{"formula": "LiSbS", "sg": "P4/nmm", "xc": "r²SCAN", "net magnetic moment [μB per formula unit]": 0.00}